DFT results

compound  symmetry  method  ΔEf [eV per atom]
Li3CrU2S6  P-1  r²SCAN  -1.56